Calculated properties

When trigonal tribarium diarsenide (Ba3As2) (space group No. 164) is calculated with DFT (r2SCAN), the conventional cell volume (Z = 1) is 193.1 Å³.

When Ag2ZnSnS4 (space group I-4) is calculated with r2SCAN+SOC, the unit cell volume (16 atoms) is 367.4 Å³.

When orthorhombic LaZrNO2 (space group No. 51) is calculated with DFT-PBEsol, the conventional cell volume (10 atoms) is 141.7 Å³.

When cubic PtFe intermetallic (space group No. 221) is calculated with SevenNet-l3i5 (machine-learned potential) (remark: not the ground state), the conventional cell volume (2 atoms) is 28.77 Å³ and the volume per atom is 14.38 Å³.

We ran rev-vdW-DF2 on orthorhombic WTe3O12 (space group No. 25) and found that its volume of the conventional unit cell is 191.2 Å³ and its number of formula units Z is 1.

We ran TM on Li3AgCl4 (space group R3m) and found that its unit cell volume (hexagonal axes, 24 atoms) is 503.9 Å³.

We ran PET-OMAD-S+D3(BJ) (machine-learned potential) on rhombohedral ordered In0.75Al0.25Sb (space group No. 160) and found that its cell volume (hexagonal axes) is 767.7 Å³ and its number of atoms in the cell is 24.

When orthorhombic thallium copper titanium telluride (Tl2Cu2TiTe4) (space group No. 21) is calculated with r2SCAN+rVV10, the unit cell volume (18 atoms) is 506.2 Å³ and the volume per atom is 28.12 Å³.

We ran DFT-PBEsol on CuSbSe (space group Pmn21) and found that its volume of the unit cell (6 atoms) is 123.9 Å³ and its volume per atom is 20.64 Å³.

We ran MACE-MPA-0 (machine-learned potential) on rhombohedral hafnium aluminum carbide (HfAlC2) (space group No. 166) and found that its unit-cell volume (hexagonal axes, Z = 3) is 137.2 Å³.

We ran PET-OMAD-S (machine-learned potential) on Y2CuPt (space group Fm-3m) and found that its conventional cell volume is 322.9 Å³ and its number of atoms in the cell is 16.

We ran MACE-MPA-0 (machine-learned potential) on Ta2W2CN3 (space group P3m1) and found that its cell volume V is 84.31 Å³ and its number of atoms in the cell is 8.

We ran DFT-PBEsol on orthorhombic Nb2Ni2SiGe (space group No. 74) and found that its cell volume V is 328.3 Å³ and its number of formula units Z is 4.

We ran r2SCAN+rVV10 on tetragonal YSi2NbO8 (space group No. 82) and found that its volume of the unit cell is 237.7 Å³ and its number of formula units Z is 2.

We ran r2SCAN+rVV10 on monoclinic ruthenium niobium oxide (RuNbO5) (space group No. 14) and found that its volume of the conventional unit cell (Z = 4) is 314.2 Å³.

When YRu2P2 (space group I4/mmm) is calculated with optB88-vdW, the cell volume V (10 atoms) is 158.3 Å³ and the volume per atom is 15.83 Å³.

When cubic indium tantalum oxide (InTaO3) (space group No. 221) is calculated with r2SCAN+rVV10, the unit cell volume is 65.25 Å³, the number of formula units Z is 1 and the volume per atom is 13.05 Å³.

We ran DFT-PBEsol on thortveitite (scandium pyrosilicate) and found that its cell volume V (Z = 2) is 253.0 Å³ and its volume per atom is 11.50 Å³.

When SbS2 (space group C2/m) is calculated with r2SCAN+D4, the unit cell volume is 579.4 Å³ and the number of formula units Z is 8.

When LuNiGa5 (space group P4/mmm) is calculated with hybrid DFT (HSE06), the unit cell volume is 118.1 Å³ and the number of formula units Z is 1.

We ran DFT-PBEsol on cubic ordered GaSb0.75As0.25 (space group No. 215) and found that its volume of the unit cell is 216.4 Å³, its number of atoms in the cell is 8 and its volume per atom is 27.06 Å³.

When hexagonal thallium chromium oxide (TlCrO3) (space group No. 182) is calculated with r2SCAN+U, the cell volume V is 125.1 Å³ and the number of atoms in the cell is 10.

We ran DFT (r2SCAN) on hexagonal lithium nickel nitride (Li2NiN) (space group No. 191) and found that its unit cell volume (4 atoms) is 42.72 Å³.

We ran HISS on monoclinic ZnHgSeTe (space group No. 8) and found that its unit cell volume is 456.2 Å³, its number of formula units Z is 4 and its volume per atom is 28.52 Å³.